Calculated properties

| Crystal | Space group | Theory | κC/(κP + κC) at 300 K (phonon BTE, HSE06) [%] | max/min LTC anisotropy at 300 K (DFT-HSE06 + BTE) | LTC in the most thermally resistive direction at 300 K from the phonon Boltzmann equation at the HSE06 level [W m-1 K-1] | HSE06-BTE average phonon linewidth normalized by frequency at 300 K [%] | Tr(κph)/3 at 300 K at the HSE06 level [W m-1 K-1] | experiment |
|---|---|---|---|---|---|---|---|---|
| scheelite strontium tungstate | I4₁/a | Boltzmann equation in the hybrid HSE06 | 9.66 | 1.04 | 2.50 | 2.43 | 2.57 | thermal conductivity = 3 W/(m K) (single crystal, 298 K) |